formula & symmetry & system & experimental value & method & remark & result \\
\hline
Mo2Co & I4/mcm & - & - & r2SCAN & - & Co quadrupolar coupling magnitude 10.3 MHz; highest NQR transition frequency for Co 2.21 MHz \\
Cd₂Sn₂SbP₃ & C2, #5 & 300 K & - & r2SCAN+rVV10 & - & lattice thermal conductivity κL of an individual 100 nm crystallite along the a axis 3.2 W m⁻¹ K⁻¹; lattice thermal conductivity along the b axis within a single 100 nm grain 3.2 W m⁻¹ K⁻¹; phonon thermal conductivity in the c direction inside one 100 nm grain 3.5 W m⁻¹ K⁻¹ \\
Cu₂MnSnTe₂Se₂ & C2, #5 & - & - & r2SCAN+rVV10 & - & me* 0.13 m_e \\
Sc₆PtSb₂ & P-62m, #189 & - & - & r2SCAN & - & ε″ (interband, 3 eV) 11; ε″ (interband, 5 eV) 8.4 \\
NiAgAu & P4/nmm & - & - & r2SCAN & - & unscreened Drude plasma energy 6.64 eV; minimum unscreened ħω_p over polarizations 6.48 eV; −Re(ε)/Im(ε) at a wavelength of 633 nm 1.0; fraction of incident sunlight absorbed by an opaque specimen 28 %; visible transmittance T_vis at a film thickness of 10 nm 32 %; hyperbolic window width 0.00 eV \\
Sn₄SbTeSe₂ & P2/m, #10 & - & - & r2SCAN+rVV10 & - & average partial charge on tin by Bader partitioning 0.73 e; average partial charge on antimony by Bader partitioning -0.56 e; average partial charge on tellurium by Bader partitioning -0.67 e; average partial charge on selenium by Bader partitioning -0.85 e \\
Hf₆VZn₅ & Cmmm, #65 & - & - & r2SCAN & - & bandgap calculated with spin–orbit coupling (SOC) 0.00 eV \\
LaMgB & Cmcm, #63 & - & - & r2SCAN & - & V/N 21.9 Å³ per atom \\
NaVTcS₃ & P-1, #2 & - & - & r2SCAN & - & θCW -308 K \\
Mn₃Si & Pm-3n, #223 & - & Mn3Si (Heusler type, Fm-3m): ordered moment = 0.2 μB (for Mn, Mn II site, approximate) & OFR2 & - & electronic DOS in a window of about ±0.2 eV centered on the Fermi energy 1.281 states/eV per atom; spin polarization around the Fermi energy 44.76 %; maximum site-projected spin moment 0.788 μ_B \\
Hf₄TiS₆Se₄ & P3m1, #156 & - & - & rVV10 & - & minimum optical phonon frequency ω_min at the Γ point (imaginary modes negative) -78.08 cm⁻¹ \\
PtMn & Pm-3m, #221 & - & PtMn (ordered): ordered moment = 4.3 μB (for Mn, neutron diffraction) & r2SCAN-L & not the ground state & electronic DOS in a window of about ±0.2 eV centered on the Fermi energy 0.499 states/eV per atom; average Fermi velocity 6.746 10⁵ m/s; spin polarization around the Fermi energy -34.36 %; maximum site-projected spin moment 4.039 μ_B \\
URhGe₂ & Immm, #71 & - & - & r2SCAN & - & Bader volume averaged over U sites 21.3 Å3; Bader volume averaged over Rh sites 18.9 Å3; Bader volume averaged over Ge sites 18.3 Å3 \\
Zr₂S₃ & C2/m, #12 & - & - & PBEsol & - & modulus of rigidity 51 GPa; E-modulus 127 GPa \\
ZrTiPt & Amm2 & - & - & r2SCAN & - & number of electrons in occupied 4d states per Zr atom 3.1; centre of gravity of the occupied Zr 4d states with respect to the Fermi energy -1.75 eV; number of electrons in occupied 3d states per Ti atom 2.9; centre of gravity of the occupied Ti 3d states with respect to the Fermi energy -1.53 eV; number of electrons in occupied 5d states per Pt atom 8.8; centre of gravity of the occupied Pt 5d states with respect to the Fermi energy -4.16 eV \\
Co₁₆Si₁₅As & R3, #146 & - & - & r2SCAN & - & ΔHf -0.43 eV atom⁻¹ \\